Simulation summary

tetragonal cobalt palladium silicide (Co2PdSi2) [P4/mbm] was studied in PBEsol+DMFT, where its coefficient of the T-linear term in the electronic heat capacity equals 8.590 mJ/(mol K²).
Ca4Mg3Cu [P4/mmm] was studied in r2SCAN, where its energy above the ground-state hull equals 66 meV per atom, its atomisation energy per atom equals 2.21 eV per atom, its electronic DOS g(EF) equals 0.78 per eV per atom, its γ_bare equals 14.80 mJ/(mol K²) and its mass per unit volume equals 2.14 g cm⁻³.
monoclinic rhodium ruthenium sulfide (RhRuS4) [P21/c] was studied in r2SCAN, where its energy above the ground-state hull equals 53 meV per atom, its atomisation energy per atom equals 4.51 eV per atom, its electronic DOS g(EF) equals 0.32 per eV per atom, its γ_bare equals 4.56 mJ/(mol K²) and its mass per unit volume equals 6.03 g cm⁻³.
Zr10GeSb6 [P-31m] was studied in r2SCAN, where its energy above the ground-state hull equals 0.0 meV per atom, its atomisation energy per atom equals 5.35 eV per atom, its electronic DOS g(EF) equals 0.59 per eV per atom, its γ_bare equals 23.6 mJ/(mol K²), its mass per unit volume equals 7.68 g cm⁻³ and its heat of formation with spin-orbit effects included equals -0.876 eV per atom.
Within r2SCAN, monoclinic rhodium tin silicide (Rh4SnSi3) [Pm] is found to have an energy above the ground-state hull of 95 meV per atom, an atomisation energy per atom of 5.56 eV per atom, an electronic DOS g(EF) of 0.45 per eV per atom, a γ_bare of 8.40 mJ/(mol K²), a mass per unit volume of 8.51 g cm⁻³ and a heat of formation with spin-orbit effects included of -0.676 eV per atom.
Within r2SCAN+rVV10, monoclinic indium titanium telluride (InTi5Te8) [C2/m] is found to have an energy above the ground-state hull of 23 meV per atom, an atomisation energy per atom of 4.16 eV per atom, an electronic DOS g(EF) of 0.37 per eV per atom, a γ_bare of 12.3 mJ/(mol K²), a mass per unit volume of 6.23 g cm⁻³ and a heat of formation with spin-orbit effects included of -0.780 eV per atom.
monoclinic intermetallic Sr2CaSn8 [C2/m] was studied in r2SCAN, where its energy above the ground-state hull equals 117 meV per atom, its atomisation energy per atom equals 3.25 eV per atom, its electronic DOS g(EF) equals 0.32 per eV per atom, its γ_bare equals 8.2 mJ/(mol K²), its mass per unit volume equals 5.64 g cm⁻³ and its heat of formation with spin-orbit effects included equals -0.363 eV per atom.
Within r2SCAN, trigonal intermetallic Li9Al4Sn5 [P-3m1] is found to have an energy above the ground-state hull of 112 meV per atom, an atomisation energy per atom of 2.70 eV per atom, an electronic DOS g(EF) of 0.20 per eV per atom, a γ_bare of 8.3 mJ/(mol K²), a mass per unit volume of 3.65 g cm⁻³ and a heat of formation with spin-orbit effects included of -0.205 eV per atom.
Within r2SCAN, orthorhombic intermetallic SrLa3In2 [Pmm2] is found to have an energy above the ground-state hull of 4 meV per atom, an atomisation energy per atom of 3.56 eV per atom, an electronic DOS g(EF) of 0.46 per eV per atom, a γ_bare of 6.42 mJ/(mol K²) and a mass per unit volume of 5.98 g cm⁻³.
Within r2SCAN, tetragonal intermetallic VNi5Cu2 [I4/mmm] is found to have an energy above the ground-state hull of 21 meV per atom, an atomisation energy per atom of 4.56 eV per atom, an electronic DOS g(EF) of 0.52 per eV per atom, a γ_bare of 9.84 mJ/(mol K²) and a mass per unit volume of 9.00 g cm⁻³.
Within r2SCAN, Hg3BeS4 [I-42m] is found to have an entropy of lattice vibrations at 50 K of 70.4 J/(mol K), an entropy of lattice vibrations at 100 K of 132.0 J/(mol K), an entropy of lattice vibrations at 200 K of 227.2 J/(mol K), an entropy of lattice vibrations at 298 K of 295.2 J/(mol K), an entropy of lattice vibrations at 600 K of 426.4 J/(mol K) and an entropy of lattice vibrations at 1000 K of 526.4 J/(mol K).
NbV5In2 [P-4m2] (double counting: fixed, bands: r2scan, kelvin: 600) was studied in r2SCAN+DMFT at 600 K with a fixed double counting, where its share of the density of states projected onto magnetic ions at the poorer gap edge in dynamical mean-field theory (0 if there is no gap or a wide band sets it) equals 0.00 % and its electronic heat capacity coefficient by DMFT equals 61.6 mJ/(mol K²).